Simulation summary

| formula | symmetry | functional | remark | result |
|---|---|---|---|---|
| Li5HO2 | Imm2 | DFT-r2SCAN | - | unit cell volume 145.8 Å³; number of formula units Z 2; volume per atom 9.110 Å³ |
| Y3ZrAs4 | Cmmm | PET-OMat-S (machine-learned potential) | - | unit cell volume (16 atoms) 374.8 Å³; volume per atom 23.42 Å³ |
| Zn4SSe2Te | C2/m | HISS | - | unit cell volume 315.0 Å³; number of formula units Z 2 |
| ThCr2Si2-type BaRu2As2 | I4/mmm | DFT-PBEsol | - | unit cell volume 207.1 Å³; number of formula units Z 2 |
| NaLaZr2O6 | I-42m | DFT-PBE | - | unit cell volume (Z = 2) 276.0 Å³ |
| IrCo2Si3 | P4/mmm | PET-OMAD-S (machine-learned potential) | - | unit cell volume (6 atoms) 67.84 Å³; volume per atom 11.31 Å³ |
| Cu2ZnSnS2Se2 | Fmm2 | DFT-PBEsol | - | unit cell volume (Z = 4) 670.7 Å³; volume per atom 20.96 Å³ |
| TiTa2W3 | Cmm2 | DFT-r2SCAN | - | unit cell volume 200.1 Å³; number of formula units Z 2; volume per atom 16.67 Å³ |
| TiNiAl2 | I4/mmm | DFT-PBEsol | doubtful | unit cell volume 109.8 Å³; number of atoms in the cell 8 |
| CaAgAuSiTe3Se | P1 | PET-OMat-S (machine-learned potential) | - | unit cell volume 245.5 Å³; number of formula units Z 1; volume per atom 30.69 Å³ |
| Pb2HfTiO6 | R3 | DFT-r2SCAN | - | unit cell volume (hexagonal axes) 400.2 Å³; number of formula units Z 3 |
| TaWO4 | Cmmm | DFT-PBE | - | unit cell volume (12 atoms) 139.7 Å³ |
| MgLuZn | P-62m | DFT-HSE06 | - | unit cell volume (9 atoms) 198.1 Å³ |
| rock-salt NaCl | Fm-3m | DFT-PBEsol | - | unit cell volume (Z = 4) 176.6 Å³ |
| Dy6Ni2Pb | Immm | DFT-r2SCAN | - | unit cell volume 917.6 Å³; number of atoms in the cell 36 |
| LiAgGa2S4 | Fmm2 | SevenNet-0 (machine-learned potential) | - | unit cell volume (32 atoms) 678.2 Å³; volume per atom 21.19 Å³ |